Simulation summary

Compound  Symmetry  Functional  Unit cell volume (hexagonal axes) [Å³]  Number of formula units Z
Cs₃Ag₃As₂  R3̄m, rhombohedral  PET-OMAD-S (machine-learned potential)  760.7  3